DFT results

Task: estimate the DFT (r2SCAN) result for Hf3 O8 Si1 (space group P-43m).
Answer: Voigt–Reuss–Hill shear modulus 103.6 GPa, Young's modulus E in the Hill approximation 274.4 GPa, C11 428.2 GPa, C12 176.1 GPa and C44 90.89 GPa

Task: estimate the DFT (r2SCAN) result for Ge1 La1 Mn2 N1 (space group Cmcm).
Answer: volume per atom 16.7 Å^3/atom

Task: estimate the DFT (r2SCAN) result for B2 Mo1 W1 (space group Amm2).
Answer: hyperbolic spectral bandwidth Δ(ħω) 0.00 eV and avg. Im ε_inter for λ from 800 to 2500 nm 34

Q: What does r2SCAN+rVV10 shifted to the HSE06 gap give for Ag1 Cl6 K1 Y1 (space group C2)?
A: The n_∞ is 1.82, the ε_inf is 3.33, the n at 589 nm is 1.90, the birefringence in the long-wavelength limit is 0.234, the refractive-index anisotropy at 589 nm is 0.494 and the direct absorption onset at α = 1 μm⁻¹ is 1.73 eV.